DFT results

With MACE-MPA-0 (machine-learned potential), we obtain for Sr2ScTaO6 (space group C2/c) a cell volume (40 atoms) of 539.8 Å³.
With EAM (force field), we obtain for Al5Co2Ta (space group P2/m) a cell volume (Z = 1) of 120.8 Å³.
Calculations on alpha-Ti (space group P63/mmc) with EAM (force field) yield a cell volume of 35.73 Å³, a number of atoms in the cell of 2 and a volume per atom of 17.86 Å³.
With revPBE, we obtain for Hf2LaKO6 (space group Amm2) a cell volume of 287.5 Å³, a number of atoms in the cell of 20 and a volume per atom of 14.38 Å³.
With r2SCAN+U, we obtain for Ni3Cd2O8 (space group C2/m) a cell volume (Z = 2) of 279.5 Å³.
With r2SCAN+rVV10, we obtain for SnBiTlBr6 (space group P42nm) a cell volume (Z = 2) of 678.8 Å³.
With DFT (r2SCAN), we obtain for PbNaSb (space group P63mc) a cell volume (Z = 2) of 195.3 Å³.
Calculations on In2Al2SeS3 (space group Cm) with DFT (PBEsol) yield a cell volume of 413.9 Å³ and a number of formula units Z of 2.
Calculations on AuWSbO6 (space group C2221) with r2SCAN+U yield a cell volume (36 atoms) of 481.7 Å³.
Calculations on Zr2CaBaO6 (space group Imm2) with rigid-ion Morse (force field) yield a cell volume (20 atoms) of 280.7 Å³ and a volume per atom of 14.04 Å³.
With hybrid DFT (HSE06), we obtain for SnPdCa (space group P21/c) a cell volume (12 atoms) of 292.3 Å³.
With HSE06+D3, we obtain for ZnY2Se4 spinel a cell volume (Z = 8) of 1447 Å³.
With r2SCAN+rVV10, we obtain for In2Tl2SiSe6 (space group I4/mcm) a cell volume of 1263 Å³, a number of atoms in the cell of 44 and a volume per atom of 28.71 Å³.
With DFT (PBEsol), we obtain for Sc4PTeSeS (space group P2/m) a cell volume of 157.8 Å³ and a number of atoms in the cell of 8.
With DFT (r2SCAN), we obtain for Sn2PdBa (space group Cmcm) a cell volume of 445.0 Å³ and a number of formula units Z of 4.
Calculations on TiSnSr2O6 (space group I4/m) with MACE-MPA-0 (machine-learned potential) yield a cell volume of 258.4 Å³ and a number of formula units Z of 2.
Calculations on antiperovskite PtCr3N with rVV10 (remark: not the ground state; doubtful) yield a cell volume (5 atoms) of 57.76 Å³.
With SevenNet-l3i5 (machine-learned potential), we obtain for Ru5Pt4 (space group I4/mmm) a cell volume (Z = 2) of 263.3 Å³.
With PBE+U, we obtain for VLiK3O4 (space group C2/c) a cell volume of 604.1 Å³, a number of formula units Z of 4 and a volume per atom of 16.78 Å³.
Calculations on α-cristobalite SiO2 (space group P41212) with PET-OMat-S (machine-learned potential) yield a cell volume of 183.3 Å³ and a number of formula units Z of 4.
Calculations on Ag4Mg4Ba5 (space group I4/m) with DFT (r2SCAN) yield a cell volume of 849.4 Å³, a number of formula units Z of 2 and a volume per atom of 32.67 Å³.
Calculations on SeAsPO6F2 (space group P3) with DFT (LDA) yield a cell volume of 140.6 Å³ and a number of formula units Z of 1.
With PET-OMat-S (machine-learned potential), we obtain for Co2TaTiSi2 (space group Pmn21) a cell volume (Z = 2) of 158.0 Å³.
With DFT (PBEsol), we obtain for Sr2HfMoN4 (space group C2/m) a cell volume (16 atoms) of 209.6 Å³.
Calculations on antifluorite Li2S (space group Fm-3m) with DFT (PBE) yield a cell volume of 186.4 Å³ and a number of formula units Z of 4.
Calculations on TiZr3 (space group P63/mmc) with DFT (r2SCAN) yield a cell volume of 175.5 Å³, a number of formula units Z of 2 and a volume per atom of 21.94 Å³.
Calculations on BiTi2O5 (space group P-1) with r2SCAN+U+rVV10 yield a cell volume of 1022 Å³, a number of formula units Z of 10 and a volume per atom of 12.77 Å³.
Calculations on Mg2ZrTiO6 (space group P4/mmm) with SevenNet-0 (machine-learned potential) yield a cell volume (10 atoms) of 128.2 Å³.
With DFT (r2SCAN), we obtain for NaCl-type barium monotelluride a cell volume (8 atoms) of 352.4 Å³.
Calculations on RhRu3 (space group Pmm2) with MACE-MPA-0 (machine-learned potential) yield a cell volume of 55.57 Å³, a number of atoms in the cell of 4 and a volume per atom of 13.89 Å³.
Calculations on InTeI (space group P-1) with HSE06+D3(BJ) yield a cell volume of 218.9 Å³, a number of formula units Z of 2 and a volume per atom of 36.48 Å³.
With DFT (LDA), we obtain for Al2Ga4P3SbAs2 (space group Cm) a cell volume of 524.1 Å³ and a number of formula units Z of 2.